La8GeAs3Se4 in R-3m
functional: r2SCAN+rVV10
reflectivity for light of wavelength 450 nm: 29 %
reflectivity for light of wavelength 550 nm: 26 %
reflectivity for light of wavelength 633 nm: 22 %
reflectivity for light of wavelength 650 nm: 22 %

KAlSe2 in C2/c
functional: r2SCAN+rVV10 shifted to the HSE06 gap
threshold energy for direct absorption of 1 per micrometer: 4.15 eV
computed optical absorption onset relative to Eg: 0.38 eV
threshold energy for direct absorption of 10 per micrometer: 4.72 eV
direct contribution to the absorption coefficient at 589 nm: 0.00 per μm
limiting efficiency of a 0.5-micrometre-thick solar cell based on the direct absorption spectrum: 0.0 %